First-principles data

With DFT (PBEsol), we obtain for trigonal Ga2Al4Sb3As3 (space group No. 156) a volume of the conventional unit cell (Z = 1) of 308.6 Å³ and a volume per atom of 25.72 Å³.
Calculations on orthorhombic CsDyBi2Se5 (space group No. 62) with r2SCAN+rVV10 yield a volume of the conventional unit cell of 1133 Å³ and a number of atoms in the cell of 36.